Computed values

Li2O2 (Pnma), at 300 K
functional: DFT-r2SCAN
lattice thermal conductivity: 6.9 W/(m K)
isotopically pure lattice thermal conductivity: 7.0 W/(m K)
lattice thermal conductivity in 100 nm grains: 6.2 W/(m K)
lattice thermal diffusivity: 1.8 mm²/s
isochoric heat capacity: 3.80 MJ/(m³ K)
heat capacity weighted anharmonic linewidth percent of frequency: 5.5